{"compound": "Na7LiO4", "space_group": "Imm2", "method": "hybrid DFT (HSE06)", "mass per unit volume [g/cm^3]": 2.090, "average nearest-neighbor distance [Å]": 2.162, "a [Å]": 7.114, "b-axis lattice constant [Å]": 7.374, "unit-cell edge length c [Å]": 7.023, "mean nearest-neighbour (NN) distance of lithium for a coordination number of 3 [Å]": 2.029}
{"compound": "TiB3N4", "space_group": "Pm, no. 6", "method": "DFT (PBEsol)", "volume per atom [Å^3/atom]": 7.7}